Compound, Space group, System, Theory, Result
ordered Rh2NiAl0.5In2.5, "I4/mmm, No. 139", -, MACE-MPA-0 (machine-learned potential), elastic constant C44 70.79 GPa; Poisson's ratio (Hill average) 0.353; longitudinal speed of sound in a polycrystal 4.522 km/s; transverse speed of sound in a polycrystal 2.157 km/s; elastic Debye temperature 286.7 K
ordered Cd0.625Hg0.125Zn0.25S, "P3m1, No. 156", -, PET-OMAD-S (machine-learned potential), elastic constant C44 16.25 GPa; Poisson's ratio (Hill average) 0.365; longitudinal speed of sound in a polycrystal 4.133 km/s; transverse speed of sound in a polycrystal 1.907 km/s; elastic Debye temperature 223.6 K
Rb2KTcO4, "I-4, No. 82", -, MACE-MPA-0 (machine-learned potential), elastic constant C44 6.86 GPa; Poisson's ratio (Hill average) 0.361; longitudinal speed of sound in a polycrystal 3.187 km/s; transverse speed of sound in a polycrystal 1.487 km/s; elastic Debye temperature 179.2 K
Sr3Tl, "P4/mmm, No. 123", in the unit cell of Sr3Al, HSE06, elastic constant C44 16.02 GPa; Poisson's ratio (Hill average) 0.263; longitudinal speed of sound in a polycrystal 2.831 km/s; transverse speed of sound in a polycrystal 1.606 km/s; elastic Debye temperature 151.5 K
SnGe2C, "R3m, No. 160", -, PET-OMat-S (machine-learned potential), elastic constant C44 37.65 GPa; Poisson's ratio (Hill average) 0.243; Vickers hardness (empirical estimate) 7.225 GPa; longitudinal speed of sound in a polycrystal 4.954 km/s; transverse speed of sound in a polycrystal 2.887 km/s; elastic Debye temperature 351.5 K
RhNi2Al3, P-3m1, -, SevenNet-l3i5 (machine-learned potential), elastic constant C44 30.16 GPa; Poisson's ratio (Hill average) 0.396; longitudinal speed of sound in a polycrystal 5.700 km/s; transverse speed of sound in a polycrystal 2.369 km/s; elastic Debye temperature 342.4 K
CdZn5Se4Te2, "P31m, No. 157", -, r²SCAN, elastic constant C44 21.09 GPa; Poisson's ratio (Hill average) 0.306; longitudinal speed of sound in a polycrystal 4.071 km/s; transverse speed of sound in a polycrystal 2.150 km/s; elastic Debye temperature 243.4 K
Ag3NbSe3Te, "R3m, No. 160", -, PET-OMAD-S (machine-learned potential), elastic constant C44 15.19 GPa; Poisson's ratio (Hill average) 0.291; longitudinal speed of sound in a polycrystal 2.685 km/s; transverse speed of sound in a polycrystal 1.458 km/s; elastic Debye temperature 157.9 K